Calculations on a CoNi2(0001) slab (space group P-3m1, #164) (film thickness 18.0 Å) with PBEsol+DMFT yield a linear specific heat coefficient γ of 63.03 mJ/(mol K²).
With PBEsol+DMFT, we obtain for corundum-type V2O3 (space group R-3c) (at 3 GPa) a linear specific heat coefficient γ of 73.00 mJ/(mol K²).
Calculations on Ga2PtNiN (space group P4/mmm) (at 10 GPa) with PBEsol+DMFT yield a linear specific heat coefficient γ of 5.020 mJ/(mol K²).
Calculations on RuPdCo (space group P3m1) with PBEsol+DMFT yield a linear specific heat coefficient γ of 39.12 mJ/(mol K²).
With PBEsol+DMFT, we obtain for Hf2VB6 (space group P6/mmm, #191) a linear specific heat coefficient γ of 11.907 mJ/(mol K²).
With PBEsol+DMFT, we obtain for a HfNb2MoC4(010) slab (space group C2/m, #12) (film thickness 4.7 Å) a linear specific heat coefficient γ of 18.624 mJ/(mol K²).
With PBEsol+DMFT, we obtain for Mo2C (space group R-3m) a linear specific heat coefficient γ of 4.122 mJ/(mol K²). As measured, MoC0.5 (α-Mo2C, orthorhombic, Pbcn) has a Sommerfeld coefficient of 3.41 mJ/(mol K²) (carbon ordered, low-temperature heat capacity).
Calculations on ScTiMn4 (space group F-43m, #216) ((111) plane strained biaxially by -3%, remaining dimensions unchanged) with PBEsol+DMFT yield a linear specific heat coefficient γ of 33.360 mJ/(mol K²).
With PBEsol+DMFT, we obtain for Zr2Ru3Si (space group R-3m) a linear specific heat coefficient γ of 14.508 mJ/(mol K²).
With PBEsol+DMFT, we obtain for ZrVSn (space group I4/mmm, #139) a linear specific heat coefficient γ of 6.543 mJ/(mol K²).
With PBEsol+DMFT, we obtain for Ti6O2N (space group P42/mnm) a linear specific heat coefficient γ of 15.354 mJ/(mol K²).
With PBEsol+DMFT, we obtain for Y2Ni2Si (space group Immm, #71) a linear specific heat coefficient γ of 9.520 mJ/(mol K²).
With PBEsol+DMFT, we obtain for V6PtIn (space group Pm-3, #200) a linear specific heat coefficient γ of 47.184 mJ/(mol K²).
Calculations on YFe2C2 (space group I4/mmm, #139) with PBEsol+DMFT yield a linear specific heat coefficient γ of 5.915 mJ/(mol K²).
With PBEsol+DMFT, we obtain for LaFeCuAl5 (space group C2, #5) a linear specific heat coefficient γ of 12.352 mJ/(mol K²).
Calculations on TaZr3Co4 (space group Pmmm) with PBEsol+DMFT yield a linear specific heat coefficient γ of 32.680 mJ/(mol K²).